DFT results

- Sr13Y6F43 (R3): r2SCAN meta-GGA other spins edge below the valence band top 6.47 eV, other spins edge above the conduction band bottom 0.70 eV
- Mg4Zr5 (I4/mmm): r2SCAN meta-GGA states at the Fermi level 0.76 per eV per atom
- triclinic C13H6F5NO2 (P-1): r²SCAN+rVV10 electron density of states mass 3.4 m_e, effective density of conduction states at 300 K 1.5e+20 per cm³, distance to the next conduction band 0.16 eV, hole mass 14 m_e, hole density of states mass 15 m_e, effective density of valence states at 300 K 1.4e+21 per cm³
- cubic HoNiBi (F-43m): r2SCAN meta-GGA highest polar longitudinal frequency 179 cm-1
- tetragonal stannous oxide: r²SCAN+D3(BJ) (remark: without LO-TO splitting) top optical phonon 479 cm-1
- Rh(100)–ML h-BN interface: r²SCAN+rVV10 unrelaxed work of separation 0.620 J/m², spacing 2.891 Å, work function of the contact 5.208 eV, change of vacuum level on adding the sheet -1.287 eV
- trigonal Ba3SeS2 (P-3m1): r²SCAN+rVV10 vibrational free energy (50 K) 22 meV/atom, vibrational free energy (100 K) 16 meV/atom, vibrational free energy (200 K) -10 meV/atom, vibrational free energy (298 K) -47 meV/atom, vibrational free energy (600 K) -206 meV/atom, vibrational free energy (1000 K) -475 meV/atom
- rhombohedral SnPbTe2 (R-3m): HISS calculated band gap 0.81 eV